r²SCAN+rVV10 shifted to the HSE06 gap run on C20H20Cu5N6O14 (space group P-1, No. 2) finished: 589 nm refractive index along an indicatrix axis inclined at 58° to b = 1.56, n (λ = 589 nm, E at 29° to c) = 1.88, principal refractive index at 589 nm (32° from a) = 1.89